Computed values

B3AsSe3S3 (Pa-3), gap: HSE06, wavelength: 589, thickness: 500 by r2SCAN with independent particles and HSE06's gap, where absorption reaches 1 per μm → photon energy at which absorption reaches 1 per μm 3.42 eV
AgGeF5 (I-4) by an independent-particle absorption spectrum (r2SCAN+rVV10, shifted to HSE06's gap) (remark: by direct transitions alone, 0.54 eV above the indirect gap) → photon energy at which absorption reaches 1 per μm 4.75 eV